According to r²SCAN+D3(BJ)-ATM, La8Sb3As2S3 (C2/m) has a cell volume of 960.5 Å³ and a number of atoms in the cell of 32.

At the r²SCAN+rVV10 level, RuSiO6 (C2) shows a cell volume V (Z = 20) of 2386 Å³ and a volume per atom of 14.91 Å³.

At the GGA-PBEsol level, ClI3K4 (No. 221) shows a unit cell volume (8 atoms) of 320.4 Å³.

According to optB88-vdW, Au (Fm-3m) has a unit cell volume of 71.96 Å³, a number of atoms in the cell of 4 and a volume per atom of 17.99 Å³.

At the PET-MAD-S 1.6+D3(BJ) (machine-learned potential) level, AuI2Rb3 (No. 139) shows a cell volume V (Z = 2) of 554.0 Å³.

According to MACE-MPA-0 (machine-learned potential), AuNaSe2 (No. 14) has a cell volume of 410.2 Å³ and a number of atoms in the cell of 16.

At the GGA-PBEsol level, IrTa8 (No. 139) shows a unit-cell volume (18 atoms) of 308.3 Å³.

According to PET-OMat-S (machine-learned potential), LaAuZnBi2 (P3m1) has a volume of the unit cell of 153.5 Å³ and a number of atoms in the cell of 5.

At the PET-OMat-S (machine-learned potential) level, USbBi (P4/nmm) shows a volume of the unit cell of 172.3 Å³ and a number of formula units Z of 2.

According to MS-B86bl, AlLiS2 (No. 122) has a cell volume (Z = 4) of 325.8 Å³.

At the PET-OMat-S (machine-learned potential) level, BaGeZn (No. 63) shows a volume of the conventional unit cell (12 atoms) of 341.3 Å³ and a volume per atom of 28.44 Å³.

According to GGA-PBE, Fe3MnSi2 (No. 164) has a unit cell volume of 64.62 Å³ and a number of atoms in the cell of 6.